Simulation summary

Crystal	Space group	System	experiment	Method	Remark	Result
Ba1 Cu1 Gd1 Te3	Cmcm	-	-	r²SCAN+rVV10	-	band gap pressure coefficient -48.7 meV/GPa; calculated band gap volume deformation potential 1.99 eV; calculated V(∂E_g^dir/∂V) 0.81 eV; d(log moment)/d(log volume) 0.01; bulk modulus B 40.8 GPa
Pd3 Zn5(001)	Cmmm	Pd2Zn2-terminated, with PdZn3 beneath and, on the other side, PdZn3-terminated, with Pd2Zn2 beneath	-	r2SCAN	-	average surface formation energy 1.39 J m-2; half the trace of the mean surface stress tensor (tensile positive) 1.9 N/m
Co1 Cs1 Rh1 Se3	P21/m	-	-	r²SCAN+rVV10	-	enthalpy of formation -0.70 eV atom⁻¹
Co2 Sc2 V1	C2/c	-	-	r2SCAN	-	mean atoms-in-molecules (AIM) charge on Sc 1.48 e; mean atoms-in-molecules (AIM) charge on V 0.26 e; mean atoms-in-molecules (AIM) charge on Co -1.61 e
minrecordite (CaZn(CO3)2)	-	-	-	r2SCAN	-	cell volume per atom 10.7 Å^3/atom
Be4 Pt1 W1	F-43m	-	-	r2SCAN	-	enthalpy of formation -0.16 eV atom⁻¹
β-Si3N4	P63/m	B on Si's site next to interstitial O	-	HSE06	B_Si–O_i(0) can rearrange into a lower defect; B_Si–O_i can rearrange into a lower defect	complex binding energy (neutral pair from neutral constituents, isolated defects minus complex) 1.13 eV
hafnium(IV) nitride	R-3m	-	-	RPA@r²SCAN	-	enthalpy of formation -1.65 eV atom⁻¹
Ba2 Cd1	I4/mmm	-	-	r²SCAN+rVV10	-	ε″ (interband, 0.5 eV) 30; ε″ (interband, 0.75 eV) 30; ε″ (interband, 1 eV) 21; ε″ (interband, 1.25 eV) 18; ε″ (interband, 1.5 eV) 19; ε″ (interband, 2 eV) 7.2
tetragonal Hf3Ge(100)/rhombohedral La4Ti3O12(10-14)	-	-	-	r²SCAN+rVV10 with HSE06 band edges	this method failed a lab check: a barrier's change between two metals on one substrate	n-type Schottky barrier 0.53 eV; p-type Schottky barrier 3.97 eV
Ni2 O6 Sr3	R-3c	-	-	HSE06	-	largest magnitude of the magnetisation integrated over one Ni-centred atomic sphere 1.71 μB
Al1 O6 Sc1 Y2	P21/c	at 300 K	-	r2SCAN	-	intragrain lattice thermal conductivity along a for a grain size of 100 nm 4.4 W m-1 K-1; single-grain lattice thermal conductivity κ_l (b axis, 100 nm grain) 4.1 W m-1 K-1; grain-interior phonon thermal conductivity parallel to c at 100 nm grain size 4.4 W m-1 K-1
Au1 Hf1 Ti1	P4/nmm	-	-	MACE-MPA-0 (machine-learned potential)	-	lowest zone-centre optic mode frequency (negative when imaginary) 62.93 1/cm
Ag7 Au1 Pd4	P1	-	-	r²SCAN+rVV10	-	cell volume per atom 16.1 Å^3/atom
Nb5 Sn1	Cmmm	-	-	r2SCAN	-	Drude plasma frequency 3.79 eV; root-mean-square Fermi velocity 3.45 ×10⁵ m/s; figure of merit ρ_0λ 13.3 ×10⁻¹⁶ Ω m²; ω_p,min 3.30 eV; maximum plasma frequency 4.49 eV; ρ_0λ along the best axis 9.88 ×10⁻¹⁶ Ω m²
C8H9Cl2NO4	P-1	-	-	r²SCAN+rVV10	-	hull distance 258 meV atom⁻¹; cohesive energy per atom 4.66 eV atom⁻¹; density ρ 1.73 g/cm^3
BiTe2	C2/m	-	-	r²SCAN+rVV10	-	bismuth 6s occupation number per atom 2.0; occupied Bi 6s band center relative to the valence band maximum -11.01 eV; bismuth 6p occupation number per atom 2.6; tellurium 5s occupation number per atom 1.9; occupied Te 5s band center relative to the valence band maximum -11.01 eV; tellurium 5p occupation number per atom 4.3
calcium pyrophosphate	C2/m	-	-	r2SCAN	-	electron polaron coupling constant α 2.65; e⁻ polaron binding energy 184 meV; effective mass of the electron polaron 0.92 m_e; Fröhlich polaron coupling constant for holes 6.24; average ħω_LO 67 meV
NaCl-type manganese telluride	-	-	MnTe (NiAs type, P63/mmc): formation enthalpy = -111.3 kJ/mol; MnTe (P63/mmc): cohesive energy = 585 kJ/mol (heats of formation); MnTe (hexagonal, P63/mmc): density = 6 g/cm³ (298 K)	r²SCAN+rVV10	-	hull distance 57 meV atom⁻¹; cohesive energy per atom 3.49 eV atom⁻¹; density ρ 6.24 g/cm^3; formation energy with SOC -0.501 eV atom⁻¹
Mo4 Ta1 V3	Pmmm	-	-	PBEsol	-	lowest zone-centre optic mode frequency (negative when imaginary) 100.1 1/cm; electron-phonon coupling strength λ 0.305; electron mean free path (EMFP) at 300 K 11.70 nm
amorphous Si0.71Al0.29O0.928N0.618	-	-	-	r²SCAN with HSE06's shift	a learned potential made the glass	calculated E_Tauc 5.283 eV; n(633 nm) 1.743
Ga2 O6 Si1 Sr1	C2/c	-	-	r2SCAN	-	EFG V_zz (Sr) -8.93 ×10²¹ V/m²; EFG asymmetry parameter η at the Sr site 0.81; abs(C_Q) for Sr 65.8 MHz; highest Sr NQR frequency 10.4 MHz; EFG V_zz (Ga) -8.75 ×10²¹ V/m²; EFG asymmetry parameter η at the Ga site 0.79
Al2 Ni1 Ti1	P4/mmm	-	-	r2SCAN	-	enthalpy of formation -0.50 eV atom⁻¹
H4 K1 Pd2 Rb3	Amm2	-2.4% uniaxial strain along [010]	-	MACE-MPA-0 (machine-learned potential)	-	energy relative to the unstrained structure 1.440 meV atom⁻¹; σ_uniaxial (tensile > 0) -0.871 GPa